| Crystal | Symmetry | Theory | Result |
|---|---|---|---|
| In3Ga5Se4S4 | Pm, no. 6 | r²SCAN+D3(BJ) | unit cell volume (16 atoms) 400.0 Å³ |
| ZnMn12Al7Si11O44(AsO4) | P1, no. 1 | r²SCAN+U | volume of the conventional unit cell 796.0 Å³; number of atoms in the cell 80 |
| HfZr2Ta3N6 | Pmm2, no. 25 | MACE-MPA-0 (machine-learned potential) | unit cell volume (12 atoms) 137.8 Å³ |
| Li4RuOsO7 | P1, no. 1 | DFT-r2SCAN | unit cell volume 129.5 Å³; number of atoms in the cell 13 |
| Ga4PSb3 | Pmm2 | DFT-PBEsol | unit cell volume 210.8 Å³; number of formula units Z 1 |
| SrCo2Sb2 | I4/mmm, no. 139 | DFT-r2SCAN | conventional cell volume (10 atoms) 211.6 Å³; volume per atom 21.16 Å³ |
| La2RhSi3 | P6/mmm, no. 191 | DFT-r2SCAN | cell volume 260.3 Å³; number of formula units Z 2 |
| Mg2Zn17 | R-3m, no. 166 | DFT-r2SCAN | unit-cell volume (hexagonal axes) 869.8 Å³; number of atoms in the cell 57 |
| Al2O3 | R3m, no. 160 | PET-OMat-S (machine-learned potential) | cell volume (hexagonal axes, 15 atoms) 139.5 Å³; volume per atom 9.302 Å³ |
| Cs4RbSnP3 | P21/c, no. 14 | r²SCAN+rVV10 | unit cell volume 1309 Å³; number of atoms in the cell 36 |
| C6N6O3 | P21/c | HSE06+D3(BJ) | unit-cell volume (Z = 4) 818.3 Å³ |
| CsNaMg2As2 | P4mm, no. 99 | PET-OMat-S (machine-learned potential) | volume of the conventional unit cell 178.8 Å³; number of formula units Z 1 |
| GaAlAs2 | P-4m2, no. 115 | DFT-r2SCAN | cell volume 182.5 Å³; number of formula units Z 2; volume per atom 22.82 Å³ |
| Ag7Te2S2 | C2/m, no. 12 | DFT-r2SCAN | unit cell volume 507.3 Å³; number of formula units Z 2 |
| NbW | P4/nmm, no. 129 | DFT (LDA) | volume of the conventional unit cell 64.32 Å³; number of atoms in the cell 4; volume per atom 16.08 Å³ |
| CsBa5Ti17NbSb24 | Fmm2, no. 42 | r²SCAN+rVV10 | unit cell volume 4756 Å³; number of atoms in the cell 192 |
| In4GaAs4Sb | R3m | DFT-r2SCAN | unit cell volume (hexagonal axes, 30 atoms) 859.6 Å³ |
| Y2MgZn16 | R3m, no. 160 | DFT-r2SCAN | unit cell volume (hexagonal axes, 57 atoms) 896.6 Å³; volume per atom 15.73 Å³ |
| EuNbB4 | Cmmm, no. 65 | DFT-r2SCAN | volume of the unit cell (Z = 4) 273.1 Å³ |
| Zr3S4Te2 | P3m1, no. 156 | rev-vdW-DF2 | conventional cell volume (9 atoms) 224.1 Å³ |
| Ta2NbMo5 | I4/mmm, no. 139 | SevenNet-l3i5 (machine-learned potential) | volume of the unit cell 266.8 Å³; number of atoms in the cell 16 |
| HfZrS2Se2 | C2, no. 5 | DFT-PBEsol | conventional cell volume 361.2 Å³; number of atoms in the cell 12 |
| L10 Ni2FeGa | - | DFT-r2SCAN | unit cell volume (Z = 2) 93.20 Å³ |
| LuCuO2 | R-3m, no. 166 | DFT-PBEsol | volume of the conventional unit cell (hexagonal axes) 172.6 Å³; number of formula units Z 3; volume per atom 14.38 Å³ |